Simulation summary

Calculations on L-FOSb [Pnma] with DFT-r2SCAN yield a density of 5.13 g/cm3, an energy above the lowest-energy combination of other phases of -8 meV atom⁻¹ and a cohesive energy of 4.00 eV/atom.
With DFT-r2SCAN, we obtain for PaOsPO [P4/nmm] a density of 12.88 g/cm3, an energy above the lowest-energy combination of other phases of -90 meV atom⁻¹ and a cohesive energy of 7.14 eV/atom.
With DFT (LDA), we obtain for 2H-S2Sn (biaxial ε_∥ = -1.5%, (0001) plane) a hole effective mass (harmonic mean over directions) of 0.757 m_e, an energy difference ΔE with respect to the unstrained lattice of 4.917 meV atom⁻¹ and an avg. in-plane stress (+ = tension) of -2.498 GPa.
With r2SCAN+rVV10, we obtain for Na2Se4SiTl2 [P21] a density of 5.37 g/cm3, an energy above the lowest-energy combination of other phases of 16 meV atom⁻¹ and a cohesive energy of 3.33 eV/atom.